[r2SCAN+rVV10 with HSE06 band edges] ZnGa2S4(100) (I-4) on a BiVO4(010) (Pbcn) substrate: barrier height for holes going from ZnGa2S4 to BiVO4 = 1.38 eV, barrier height for electrons going from BiVO4 to ZnGa2S4 = 1.40 eV